Q: What does r2SCAN+rVV10 give for Mg10MnBi6Te2 [Pm]?
A: The formation energy is -0.41 eV per atom.

Task: estimate the r²SCAN result for SrPtZnGe2 [I-4m2].
Answer: quadrupole coupling size (Zn) 3.12 MHz, highest NQR line (Zn) 0.937 MHz, field gradient Vzz (Ge) 5.67 ×10²¹ V/m², quadrupole coupling size (Ge) 26.9 MHz and highest NQR line (Ge) 4.47 MHz

Task: estimate the HSE06 result for PbTi16Ge7O48 [P222].
Answer: calculated band gap 4.23 eV

Task: estimate the r²SCAN result for Ca2Ag5 [Ibam].
Answer: resistivity times mean free path along worst axis 18.3 ×10⁻¹⁶ Ω m²